rVV10 run on trigonal W2SSe3 (P-3m1) finished: cell volume V = 247.8 Å³, number of formula units Z = 2, volume per atom = 20.65 Å³
rMS-RPBEl run on Pt4S (P-421c) finished: cell volume V (Z = 2) = 149.3 Å³